At the DFT-r2SCAN level, YAu2 (I4/mmm, No. 139) shows a resistivity times mean free path along worst axis of 17.1 ×10⁻¹⁶ Ω m².